Computed values

r²SCAN run on KSrZnF6 [Imma] finished: zz component of the K electric-field-gradient tensor in its principal axis system = -2.15 ×10²¹ V/m², potassium electric field gradient (EFG) asymmetry parameter = 0.60, K quadrupolar coupling constant CQ (absolute value) = 3.13 MHz, highest zero-field quadrupole resonance frequency of the K nuclei = 1.66 MHz, zz component of the Sr electric-field-gradient tensor in its principal axis system = -7.33 ×10²¹ V/m², strontium electric field gradient (EFG) asymmetry parameter = 0.03